With HSE06+SOC, we obtain for holes in K₄OBr₂ (space group #139) a Seebeck coefficient α for a doping density of 1e+18/cm³ at 600 K of 775 μV/K, a Seebeck coefficient α for a doping density of 1e+19/cm³ at 600 K of 576 μV/K, a Seebeck coefficient α for a doping density of 1e+20/cm³ at 600 K of 378 μV/K and a Seebeck coefficient α for a doping density of 1e+21/cm³ at 600 K of 180 μV/K.
With r2SCAN+SOC, we obtain for electrons in As₂Se₃ (space group #12) (remark: The undoped crystal's own electrons and holes change the coefficient by 10 μV/K or more up to 10¹⁹ per cm³ at 900 K, and the second set's often at heavier doping and lower temperature too. Those values hang on the gap, and on giving electrons and holes the same relaxation time. r2SCAN usually makes a gap too narrow. HSE06 gives these bands a gap of 1.03 eV) a Seebeck coefficient α for a doping density of 1e+18/cm³ at 600 K of -532 μV/K, a Seebeck coefficient α for a doping density of 1e+19/cm³ at 600 K of -341 μV/K, a Seebeck coefficient α for a doping density of 1e+20/cm³ at 600 K of -164 μV/K and a Seebeck coefficient α for a doping density of 1e+21/cm³ at 600 K of -69 μV/K.
With r2SCAN+SOC, we obtain for electrons in Pt₅TlAs (space group #123) (remark: The undoped crystal's own electrons and holes change the coefficient by 10 μV/K or more up to 10²¹ per cm³ at 300 K, up to 10²¹ at 600 K and up to 10²¹ at 900 K, and the second set's often at heavier doping and lower temperature too. Those values hang on the overlap, and on giving electrons and holes the same relaxation time. r2SCAN can close a real gap. HSE06 gives these bands no gap) a Seebeck coefficient α for a doping density of 1e+18/cm³ at 600 K of -4 μV/K, a Seebeck coefficient α for a doping density of 1e+19/cm³ at 600 K of -5 μV/K, a Seebeck coefficient α for a doping density of 1e+20/cm³ at 600 K of -6 μV/K and a Seebeck coefficient α for a doping density of 1e+21/cm³ at 600 K of -15 μV/K.
With r2SCAN+SOC, we obtain for electrons in MgZn₃Te₄ (space group #121) a Seebeck coefficient α for a doping density of 1e+18/cm³ at 600 K of -357 μV/K, a Seebeck coefficient α for a doping density of 1e+19/cm³ at 600 K of -186 μV/K and a Seebeck coefficient α for a doping density of 1e+20/cm³ at 600 K of -108 μV/K.
With r2SCAN+SOC, we obtain for electrons in HoB₂C₂ (space group #127) (remark: The undoped crystal's own electrons and holes change the coefficient by 10 μV/K or more up to 10²⁰ per cm³ at 300 K, up to 10²¹ at 600 K and up to 10²¹ at 900 K, and the second set's often at heavier doping and lower temperature too. Those values hang on the overlap, and on giving electrons and holes the same relaxation time. r2SCAN can close a real gap. In the DFT code and without spin-orbit coupling, HSE06 gives these bands no gap) a Seebeck coefficient α for a doping density of 1e+18/cm³ at 600 K of -10 μV/K, a Seebeck coefficient α for a doping density of 1e+19/cm³ at 600 K of -10 μV/K, a Seebeck coefficient α for a doping density of 1e+20/cm³ at 600 K of -10 μV/K and a Seebeck coefficient α for a doping density of 1e+21/cm³ at 600 K of -8 μV/K.
With HSE06+SOC, we obtain for holes in PtGeO4 (space group C2/m) a Seebeck coefficient α for a doping density of 1e+18/cm³ at 600 K of 803 μV/K, a Seebeck coefficient α for a doping density of 1e+19/cm³ at 600 K of 605 μV/K, a Seebeck coefficient α for a doping density of 1e+20/cm³ at 600 K of 408 μV/K and a Seebeck coefficient α for a doping density of 1e+21/cm³ at 600 K of 217 μV/K.
Calculations on holes in ZnSnAsP (space group #24) with HSE06+SOC yield a Seebeck coefficient α for a doping density of 1e+18/cm³ at 600 K of 566 μV/K, a Seebeck coefficient α for a doping density of 1e+19/cm³ at 600 K of 371 μV/K, a Seebeck coefficient α for a doping density of 1e+20/cm³ at 600 K of 196 μV/K and a Seebeck coefficient α for a doping density of 1e+21/cm³ at 600 K of 77 μV/K.
Calculations on electrons in HgZnS2 (space group Cm) with r2SCAN+SOC yield a Seebeck coefficient α for a doping density of 1e+18/cm³ at 600 K of -317 μV/K, a Seebeck coefficient α for a doping density of 1e+19/cm³ at 600 K of -143 μV/K and a Seebeck coefficient α for a doping density of 1e+20/cm³ at 600 K of -47 μV/K.